Simulation summary

GGA-PBEsol predicts that cubic BaMoO3 has a conventional cell volume of 64.65 Å³, a number of formula units Z of 1 and a volume per atom of 12.93 Å³.
r²SCAN predicts that Ba2PbMoO6 (C2/m) has a unit cell volume (Z = 2) of 321.4 Å³.